Calculated properties

tetragonal GaNi2YSi in P4/nmm by r2SCAN => intensity reflection coefficient at 450 nm 45 %, intensity reflection coefficient at 550 nm 50 %, intensity reflection coefficient at 633 nm 55 %, intensity reflection coefficient at 650 nm 54 %
monoclinic PaNaBr4 in C2/m by r2SCAN+rVV10 => electron effective mass 8.80 m0
Ba3Sr2Ca3 in Pmmn by r2SCAN => mean atomic volume 54.4 Å³ per atom
monoclinic AgCaSbTe3 in P2_1/m by r2SCAN+rVV10 => electron effective mass 0.28 m0
Ta2Ni3Pt2 in C2/m by r2SCAN => incompressibility 255 GPa
monoclinic NbMg5O6 in C2/m by PBEsol (remark: without LO-TO splitting) => top zone-centre optical mode 563 1/cm
β-Cs2I4O11, S substituting for O (S_O), Wyckoff 4e, x = 0.4, y = 0.03, z = 0.61 by r2SCAN with HSE06 band edges (remark: further charges may be stable) => unpaired electron number in the q = +4 state 2, unpaired electron number in the q = +2 state 0.00, unpaired electron number in the q = 0 state 0.00
tetragonal Al3AgFe2 in P4/mmm by r2SCAN => elastic tensor component C11 197 GPa, elastic tensor component C12 82.8 GPa, elastic tensor component C13 87.1 GPa, elastic tensor component C33 151 GPa, elastic tensor component C44 88.7 GPa, elastic tensor component C66 101 GPa
hexagonal Ni5Pr in P6/mmm by r2SCAN => bare conduction-electron plasma energy Ep 4.19 eV, minimum unscreened plasma energy over polarizations 3.92 eV, lowest plasmon energy ħω_pl 11.91 eV, negative of the ratio of the real to the imaginary part of the permittivity at 633 nm 0.30, solar energy absorption of an opaque layer 35 %, visible light transmittance of a 10 nm film 20 %
trigonal CoBr2 in P-3m1 by r2SCAN+U+rVV10 => largest local spin moment inside an integration sphere 2.66 Bohr magnetons [observed: ordered moment = 2.8 μB (hexagonal, for Co, neutron diffraction)]
orthorhombic Sr3GeBr2 in Immm by r2SCAN+rVV10 => elastic tensor component C44 10.5 GPa, elastic tensor component C55 18.6 GPa, elastic tensor component C66 15.9 GPa
tetragonal TaP in I4_1md by r2SCAN => Bader partial charge averaged over Ta sites 1.33 e, Bader partial charge averaged over P sites -1.33 e
cubic Co4Cu3LaO12 in Im-3 by r2SCAN+U => E_f -1.32 eV/atom
GaN, As–Be complex (As_N–Be_i) by HSE06 (remark: the host may rearrange around As_N–Be_i(0)) => metastable (0/+1) charge transition level above the VBM 2.77 eV, metastable (0/+1) charge transition level below the CBM 0.43 eV
orthorhombic Sc2Te3 in Immm by r2SCAN+rVV10 => shear modulus G 28.1 GPa, tensile modulus 68.1 GPa, Poisson's ratio ν 0.21, mass density 5.24 g/cm³, hydrostatic bulk modulus 37.3 GPa, A^U 0.68 [observed: Sc2Te3 (phase not stated): density = 5.29 g/cm³]
monoclinic SrBa5O6 in C2/m by HSE06 => theoretical band gap 3.46 eV